We ran LDA on Al3Ti2N3O4 [I-4m2] and found that its unit-cell volume is 250.8 Å³, its number of atoms in the cell is 24 and its volume per atom is 10.45 Å³. When pretulite (ScPO4) is calculated with LDA, the volume of the conventional unit cell (Z = 4) is 243.7 Å³. We ran SevenNet-l3i5 (machine-learned potential) on MoCrPt6 [P4/mmm] and found that its unit cell volume is 123.3 Å³ and its number of formula units Z is 1. We ran PBEsol on AlGaSb2 [P3m1] and found that its volume of the unit cell is 115.4 Å³, its number of formula units Z is 1 and its volume per atom is 28.84 Å³. When VHf2TaSi4 [Pmmm] is calculated with PET-MAD-S 1.6 (machine-learned potential), the unit cell volume is 127.2 Å³, the number of atoms in the cell is 8 and the volume per atom is 15.90 Å³. When CaNiSn [P4/nmm] is calculated with vdW-DF3-opt2, the volume of the unit cell is 132.1 Å³, the number of formula units Z is 2 and the volume per atom is 22.02 Å³. We ran vdW-DF2 on beta-NaBH4 [P42/nmc] and found that its unit cell volume is 111.4 Å³ and its number of formula units Z is 2. We ran r2SCAN on Hf2PdH2 [I4/mmm] and found that its volume of the unit cell (Z = 2) is 124.7 Å³. When Ga3As2Bi [I-4m2] is calculated with PBE, the unit cell volume is 321.3 Å³, the number of atoms in the cell is 12 and the volume per atom is 26.77 Å³. When VSe2H [R3m] is calculated with r2SCAN+D3(BJ), the unit cell volume (hexagonal axes, Z = 3) is 178.7 Å³. When FePtCoNi [Pmmm] is calculated with SevenNet-0 (machine-learned potential), the unit-cell volume (Z = 1) is 49.55 Å³ and the volume per atom is 12.39 Å³. When GaAlO3 [Cm] is calculated with MACE-MPA-0+D3(BJ) (machine-learned potential), the cell volume (20 atoms) is 201.8 Å³. When SrCa3 [Pmm2] is calculated with r2SCAN, the volume of the unit cell (4 atoms) is 185.4 Å³. When NiAl [P213] is calculated with PET-OMAD-S (machine-learned potential), the unit cell volume is 95.96 Å³ and the number of atoms in the cell is 8. When Sr2PdPtSn6 [Amm2] is calculated with PBEsol, the unit cell volume is 514.7 Å³, the number of atoms in the cell is 20 and the volume per atom is 25.74 Å³. We ran SG4 on KGaH2 [Cmcm] and found that its unit cell volume (16 atoms) is 284.2 Å³. When rhombohedral Al4C3 [R-3m] is calculated with r2SCAN, the unit cell volume (hexagonal axes) is 239.8 Å³ and the number of atoms in the cell is 21. When RuIr2O7 [C2221] is calculated with r2SCAN+rVV10, the unit cell volume (Z = 4) is 417.6 Å³. We ran PET-OMat-S (machine-learned potential) on CaLaAu4 [Imm2] and found that its volume of the conventional unit cell is 284.0 Å³ and its number of formula units Z is 2. We ran HSE06 on NbAg5 [P4/mmm] and found that its conventional cell volume is 105.2 Å³ and its number of formula units Z is 1. When In2GaAlAs4 [Pmm2] is calculated with PBEsol, the unit cell volume is 202.8 Å³ and the number of atoms in the cell is 8. We ran PBEsol on TiMoCo2Si2 [Pmc21] and found that its unit cell volume is 148.2 Å³ and its number of atoms in the cell is 12. When L12 AgCu3 [Pm-3m] is calculated with HSE06, the volume of the conventional unit cell (Z = 1) is 54.00 Å³ and the volume per atom is 13.50 Å³. When Sn2Bi2Te2S3 [Cm] is calculated with r2SCAN, the unit-cell volume is 563.3 Å³ and the number of atoms in the cell is 18. When CaZn2As2 [P-3m1] is calculated with r2SCAN+rVV10, the volume of the unit cell is 102.6 Å³, the number of atoms in the cell is 5 and the volume per atom is 20.51 Å³. When ScPdH3 [Cmcm] is calculated with r2SCAN, the cell volume V is 179.4 Å³ and the number of atoms in the cell is 20. We ran LDA on FePS [P21/c] and found that its unit cell volume is 149.7 Å³ and its number of atoms in the cell is 12. We ran LAK on CsHg2TlTe2Se2 [C2] and found that its cell volume V is 657.0 Å³ and its number of formula units Z is 2. We ran PET-MAD-S 1.6 (machine-learned potential) on PbSnSeTe [P4/mmm] and found that its volume of the conventional unit cell is 125.7 Å³ and its number of formula units Z is 1. We ran MACE-MPA-0 (machine-learned potential) on BaClI [F-43m] and found that its cell volume is 496.5 Å³ and its number of atoms in the cell is 12. We ran HSE06 on In3AlAs4 [Pmm2] and found that its volume of the conventional unit cell is 215.6 Å³, its number of formula units Z is 1 and its volume per atom is 26.95 Å³. We ran HISS on Fe2RhCo2NiGa2 [P-4m2] and found that its cell volume V is 99.07 Å³ and its number of formula units Z is 1.